crystal; space group; method; optical birefringence from the HSE06 hybrid functional; refractive index n (HSE06); lab value
monoclinic AlNbO4; C2/m; HSE06, on the structure from r2SCAN, of the electrons alone, at long wavelengths; 0.092; 1.929; -
GeS; R-3m; HSE06, on the structure from r2SCAN+rVV10, of the electrons alone, at long wavelengths; 1.422; 3.442; GeS (Pnma): refractive index 3.48 (at 589 nm)
ScGaO3; P63/mmc; HSE06, on the structure from r2SCAN, of the electrons alone, at long wavelengths; 0.042; 1.957; -